Calculated properties

| compound | space group | method | result |
|---|---|---|---|
| LiYTe2 | R-3m | an optimally tuned hybrid (PBE-based) | tuned short-range Fock exchange fraction α 34.9 %; Wannier spread Ω of the orbital used for tuning 3.14 Å² |
| Ti4AlSiC2 | P-6m2, no. 187 | DFT (r2SCAN) | total magnetic moment per atom 0.00 μ_B/atom |